Within DFT (r2SCAN), tetragonal CdIn3Y4 [P4/mmm] is found to have a r2SCAN λ⟨ω²⟩ with spin-orbit correction where applied of 39 meV² and a logarithmic average phonon frequency ω_log in r2SCAN, including any spin-orbit correction of 10.0 meV.